DFT results

crystal & symmetry & theory & remark & result \\
\hline
ZnTe & P63/mmc & MACE-MPA-0 (machine-learned potential) & - & unit cell volume 96.70 Å³; number of atoms in the cell 4 \\
B2PN & P-4m2 & SCAN & - & unit cell volume 34.64 Å³; number of atoms in the cell 4 \\
Be7BP3 & Amm2 & r²SCAN+rVV10 & - & unit cell volume 242.7 Å³; number of formula units Z 2 \\
WTa$_{3}$S$_{8}$ & No. 187 & r²SCAN+rVV10 & - & volume of the conventional unit cell (12 atoms) 231.5 Å³ \\
Ga$_{4}$AlP$_{3}$As$_{2}$ & No. 22 & PET-OMAD-S (machine-learned potential) & - & volume of the unit cell (40 atoms) 846.3 Å³ \\
Zr$_{2}$PdAu$_{3}$Al$_{2}$ & No. 156 & HISS & - & unit cell volume (8 atoms) 143.7 Å³ \\
tungsten mononitride (WN) & No. 186 & PBE & - & unit cell volume (4 atoms) 47.04 Å³; volume per atom 11.76 Å³ \\
Al & Cmcm & PET-MAD-S 1.6 (machine-learned potential) & - & conventional cell volume (4 atoms) 68.98 Å³ \\
BaHfP$_{2}$O$_{8}$ & No. 12 & HSE06 & - & unit cell volume (Z = 2) 362.3 Å³; volume per atom 15.09 Å³ \\
V$_{2}$PdAg & No. 123 & MS1 & - & volume of the conventional unit cell (Z = 1) 57.35 Å³; volume per atom 14.34 Å³ \\
Ti2Fe4AlSiH & Pmmm & r2SCAN & - & volume of the conventional unit cell (Z = 1) 95.49 Å³ \\
Mo4Cr3 & I4/mmm & r2SCAN & - & unit-cell volume 194.6 Å³; number of atoms in the cell 14 \\
W$_{5}$Mo$_{2}$C$_{7}$ & No. 8 & r2SCAN & - & volume of the conventional unit cell (Z = 2) 291.1 Å³ \\
SrCaRh$_{3}$Mg & No. 160 & PBEsol & - & unit cell volume (hexagonal axes) 339.4 Å³; number of atoms in the cell 18 \\
Na$_{3}$LiHf$_{2}$Te$_{6}$ & No. 12 & r²SCAN+rVV10 & - & volume of the unit cell 679.2 Å³; number of atoms in the cell 24; volume per atom 28.30 Å³ \\
tellurium(IV) oxide (TeO$_{2}$) & No. 15 & PBEsol+D3(BJ) & - & volume of the unit cell 174.4 Å³; number of formula units Z 4; volume per atom 14.53 Å³ \\
BaTiO3 & Amm2 & rigid-ion Morse (force field) & doubtful & cell volume (10 atoms) 128.3 Å³ \\
InTlBi2 & I-42d & LDA & - & unit-cell volume (16 atoms) 603.6 Å³ \\
LiFe$_{6}$Ge$_{5}$ & No. 166 & r2SCAN & - & unit cell volume (hexagonal axes, Z = 6) 964.8 Å³ \\
Mg$_{2}$Cd$_{2}$CaZnO$_{6}$ & No. 8 & r2SCAN & - & unit cell volume 337.8 Å³; number of atoms in the cell 24 \\
CsNa$_{2}$As & No. 225 & LDA & - & unit cell volume (16 atoms) 426.6 Å³ \\
RhCo$_{2}$Al$_{3}$ & No. 123 & PBEsol & - & cell volume 71.43 Å³; number of atoms in the cell 6 \\
CsAuC$_{2}$ & No. 131 & HSE06 & - & volume of the unit cell (Z = 2) 247.0 Å³ \\
RuNi$_{3}$Sn$_{4}$ & No. 146 & RPBE & - & unit cell volume (hexagonal axes) 415.8 Å³; number of atoms in the cell 24; volume per atom 17.32 Å³ \\
WTi$_{2}$VO$_{8}$ & No. 10 & CHGNet 0.3.0 (machine-learned potential) & - & unit cell volume 134.1 Å³; number of atoms in the cell 12 \\
Pb$_{3}$SnSTe$_{3}$ & No. 160 & LDA & - & cell volume V (hexagonal axes, Z = 3) 712.3 Å³ \\
KAlTe$_{2}$ & No. 84 & SCAN+rVV10 & - & volume of the unit cell 371.8 Å³; number of formula units Z 2; volume per atom 46.47 Å³ \\
KSr$_{3}$Zn$_{2}$ & No. 99 & BEEF-vdW & - & volume of the unit cell (6 atoms) 246.0 Å³ \\
NbTaRuC & No. 187 & HSE06 & - & volume of the conventional unit cell (8 atoms) 108.8 Å³ \\
LaNb$_{7}$O$_{19}$ & No. 150 & r²SCAN+rVV10 & - & unit cell volume 676.1 Å³; number of atoms in the cell 54 \\
Au$_{3}$O$_{2}$ & No. 166 & SevenNet-l3i5 (machine-learned potential) & - & unit cell volume (hexagonal axes, 15 atoms) 265.0 Å³ \\
InNiSb & No. 216 & PBEsol & - & cell volume V 236.7 Å³; number of atoms in the cell 12; volume per atom 19.72 Å³ \\